monoclinic ZrO2 (space group P21/c), Al on Zr's site next to N on O's site | HSE06 | metastable (2+/1+) level relative to the valence band maximum: 2.71 eV | metastable (2+/1+) level's depth below the conduction band minimum: 2.50 eV | metastable (1-/2-) level relative to the valence band maximum: 2.25 eV | metastable (1-/2-) level's depth below the conduction band minimum: 2.96 eV
ordered Hf0.5Zr0.5O2 (space group Pc), complex of Y incorporated on the Hf sublattice and W incorporated on the Hf sublattice (Y_Hf–W_Hf), atomically ordered alloy | r²SCAN | metastable (2-/3-) level relative to the valence band maximum: 4.25 eV